Formula  expt.  Method  Refractive index n (HSE06)  Birefringence Δn calculated with HSE06
B4 ZnO  refractive index 2 (wurtzite, 300 K), size of the birefringence 0.016 (zincite, at 589 nm, natural crystal, 99.63% ZnO)  HSE06, on the structure from r2SCANh, of the electrons alone, at long wavelengths  1.931  0.014